derived from a search for surface states (r2SCAN) predicts that MgZn5BeAl10GeO24 in Cm (remark: may differ on a face or cut of like energy) has a semilocal Eg(surface)/Eg(bulk) of 75 %.